| Formula | Symmetry | Functional | Total spin moment per formula unit [μB] |
|---|---|---|---|
| Sc2SeS | P4/mmm | DFT (r2SCAN) | 0.00 |
| hexagonal Ti2NbWC4 | P63/mmc | DFT (r2SCAN) | 0.00 |